- BaSrSb [P4/nmm]: r2SCAN+rVV10 Ba-site Vzz -1.43 ×10²¹ V/m², barium electric field gradient (EFG) asymmetry parameter 0.00, unsigned quadrupole coupling constant (QCC) of Ba 8.16 MHz, maximum barium nuclear quadrupole resonance (NQR) frequency 4.08 MHz, Sr-site Vzz -4.23 ×10²¹ V/m², strontium electric field gradient (EFG) asymmetry parameter 0.00
- K2Mn7Fe4O20(OH)2 [P1]: r2SCAN+U energy by which FM order is favored over the best competing order -85 meV per magnetic atom